First-principles data

crystal, symmetry, method, result
BaYbPI, R3m, PBE, "cell volume (hexagonal axes, 12 atoms) 418.7 Å³"
K₂AgRhCl₆, Fm3̄m, HSE06, cell volume 1015 Å³; number of atoms in the cell 40
TiMnFe₂Ir₂Al₂, I4̄, PBEsol, cell volume 405.2 Å³; number of atoms in the cell 32
LuGe₃O₆H₃, R3m, r²SCAN, conventional cell volume (hexagonal axes) 564.8 Å³; number of atoms in the cell 39